First-principles data

At the DFT (r2SCAN) level, TaIrPd<sub>4</sub>Pb<sub>2</sub> (I4/mmm, tetragonal) shows a cell volume of 316.6 Å³ and a number of atoms in the cell of 16.
At the revTPSS level, Rb<sub>6</sub>BiAsS<sub>8</sub> (P-43m, cubic) shows a volume of the unit cell of 533.7 Å³ and a number of atoms in the cell of 16.
At the r²SCAN+rVV10 level, AgAlI4 (P-42c) shows a cell volume (12 atoms) of 469.0 Å³.
According to DFT (PBEsol), MgTiSe<sub>3</sub> (R-3, rhombohedral) has a unit-cell volume (hexagonal axes, Z = 6) of 649.3 Å³ and a volume per atom of 21.64 Å³.
At the DFT (r2SCAN) level, CdZnSn<sub>2</sub>O<sub>6</sub> (R3, rhombohedral) shows a unit cell volume (hexagonal axes, 30 atoms) of 367.0 Å³.
At the DFT (PBEsol) level, Ga<sub>2</sub>AlAs<sub>2</sub>Sb (P3m1, trigonal) shows a cell volume (6 atoms) of 149.0 Å³ and a volume per atom of 24.83 Å³.
At the DFT (PBEsol) level, beta-BBO (barium metaborate) shows a cell volume V (hexagonal axes, 126 atoms) of 1709 Å³ and a volume per atom of 13.56 Å³.
At the DFT (r2SCAN) level, WRu6Si (P-6m2) shows a cell volume (8 atoms) of 109.6 Å³.
According to DFT (PBE), ZrTi2N3 (Immm) has a volume of the unit cell of 126.3 Å³, a number of atoms in the cell of 12 and a volume per atom of 10.52 Å³.
At the DFT (r2SCAN) level, Ag5V12O32 (Cm) shows a unit cell volume of 1235 Å³, a number of formula units Z of 2 and a volume per atom of 12.60 Å³.
According to DFT (r2SCAN), Mn<sub>2</sub>SiN<sub>4</sub> (Fd-3m, cubic) has a cell volume (56 atoms) of 505.1 Å³.
At the DFT (PBEsol) level, CoNiSn2 (P4/mmm) shows a unit-cell volume of 60.71 Å³ and a number of atoms in the cell of 4.